Computed values

Q: What does HSE give for monoclinic C<sub>9</sub>H<sub>12</sub>N<sub>2</sub>O<sub>4</sub> in P2<sub>1</sub>?
A: The theoretical band gap is 3.8 eV.

Task: estimate the r²SCAN result for cubic Ra<sub>2</sub>YbNbO<sub>6</sub> in Fm-3m.
Answer: magnetization 0.076 T

Q: What does r²SCAN give for hexagonal HfRhIr in P6<sub>3</sub>/mmc?
A: The N_5d(E<sub>F</sub>) of Hf in states/(eV·Hf atom) is 0.33, the N_4d(E<sub>F</sub>) of Rh in states/(eV·Rh atom) is 0.50 and the N_5d(E<sub>F</sub>) of Ir in states/(eV·Ir atom) is 0.57.

Q: What does r²SCAN give for a neutral Pd vacancy (site 1 of 5) in tetragonal MgTiPd<sub>14</sub> in P4/mmm (32-atom cell, from the pure elements)?
A: The formation enthalpy is 1.3 eV.

Q: What does HSE12s+SOC give for a (110) film of BaSr2Zn (about 8 Å thick (on the ordered crystal's own axes))?
A: The density of states within about 0.2 eV of the Fermi energy is 1.032 states/eV per atom.

Task: estimate the r²SCAN result for Cu5RuO4 in P-1.
Answer: heat of formation -0.6 eV atom⁻¹

Q: What does r²SCAN give for Mg2ZnCoF8 in P-1?
A: The cell length a is 4.658 angstrom, the lattice parameter b is 5.575 angstrom, the lattice parameter c is 5.576 angstrom, the density is 4.033 g/cm^3, the mean nearest-neighbor separation is 1.984 angstrom and the min. Co–1NN distance is 1.998 angstrom.

Q: What does HSE give for KCrP2O5S2 in C2?
A: The theoretical band gap is 3.8 eV.

Task: estimate the GGA-PBEsol result for rhombohedral SrSn<sub>2</sub>Sb<sub>2</sub> in R-3m.
Answer: volume per atom 31 Å³/atom

Task: estimate the r²SCAN result for tetragonal Cr<sub>9</sub>CoB<sub>6</sub> in I4/m.
Answer: K<sub>0</sub> 206 GPa

Task: estimate the AFQMC, under hydrostatic pressure result for BaSO4 in Pnma (on the r2SCAN structure) (remark: in a supercell of 24 atoms, carried to the infinite crystal by the RPA).
Answer: K<sub>0</sub> 60 GPa
Experiment gives it a bulk modulus of 53 GPa (barite, isotropic polycrystal average).

Task: estimate the r²SCAN+rVV10 result for monoclinic AgZnGaTe<sub>3</sub> in Cm.
Answer: theoretical band gap 0.5 eV

Task: estimate the r²SCAN+U result for rhombohedral CeAc<sub>3</sub>O<sub>6</sub> in R-3.
Answer: heat of formation -3.7 eV atom⁻¹

Task: estimate the r²SCAN+U result for monoclinic NiAu<sub>2</sub>ScO<sub>6</sub> in C2/c.
Answer: theoretical band gap 0.0 eV

Task: estimate the r²SCAN result for rhombohedral Sc<sub>2</sub>MgHf in R-3m.
Answer: CIE 1976 lightness 80, CIE 1976 a* coordinate 2, b* (CIELAB color) -1 and CIELAB chroma C* 2

Task: estimate the r²SCAN result for the (101) surface plane of orthorhombic CaPd<sub>2</sub>Si in Pnma.
Answer: surface formation energy 1.1 J/m²